First-principles data

According to r²SCAN, V6MoAl (Pm-3, #200) has a bare conduction-electron plasma energy Ep of 2.76 eV, a ħω of the lowest plasmon of 17.42 eV, a plasmonic quality factor −ε1/ε2 at 633 nm of 0.36, an αs (opaque sample) of 33 %, a visible light transmittance of a 10 nm film of 17 % and an average imaginary part of the interband relative permittivity (800–2500 nm) of 80.

At the MACE-MPA-0+D3(BJ) (machine-learned potential) level, ordered CsRbTe0.5Se0.5 (Aem2, #39) shows a formation energy from the elements of -1.06 eV per atom.

At the r²SCAN level, TiNbRh6Tl4 (Cmmm, #65) shows a formation energy from the elements of -0.20 eV per atom.

According to r2SCAN+rVV10, 1L-SbI3/1L-MoTe2 has a binding energy Eb of 12.5 meV/Å², a vertical distance between the layers of 3.84 Å and an interface dipole (ID) of -0.00808 eV.